First-principles data

With EAM (force field), we obtain for Ag1 Cu2 Pt1 (P2/m) a cell volume of 54.59 Å³ and a number of formula units Z of 1.
With N12, we obtain for LaNi7O12 (Im-3) (remark: doubtful) a unit cell volume of 366.1 Å³ and a number of formula units Z of 2.